With HISS+SOC, we obtain for Pt2SnSiS2 in P21 (remark: doubtful: it includes the strain energy of another functional's geometry) an alloy formation enthalpy from the Pca21 parent compounds PtSiS and PtSnS of 51.92 meV atom⁻¹.